Simulation summary

HSE run on Zn2AuBS4 (I-42m) finished: cell volume = 286.1 Å³, number of formula units Z = 2, volume per atom = 17.88 Å³
r²SCAN run on Zr2Co3Si5 (Ibam) finished: cell volume (Z = 4) = 543.2 Å³
r2SCAN+rVV10 run on Y₈P₃I₈ (P3̄m1, trigonal) finished: cell volume (19 atoms) = 601.9 Å³
GGA-PBE run on V₆Pd₁₆Ge₇ (I4̄2m, tetragonal) finished: cell volume (Z = 2) = 906.5 Å³
r2SCAN+U run on VMoO₃ (R3̄, rhombohedral) finished: cell volume (hexagonal axes) = 331.2 Å³, number of formula units Z = 6, volume per atom = 11.04 Å³
r2SCAN+rVV10 run on Mo₂S₃ (P2₁/m, monoclinic) finished: cell volume (10 atoms) = 164.7 Å³, volume per atom = 16.47 Å³
r²SCAN run on Zr₄MoZn₃ (P4/mmm, tetragonal) finished: cell volume (8 atoms) = 148.3 Å³
r²SCAN run on LiSr₁₂Cu₁₁Sc₁₂Se₃₆ (Imm2, orthorhombic) finished: cell volume = 3279 Å³, number of atoms in the cell = 144, volume per atom = 22.77 Å³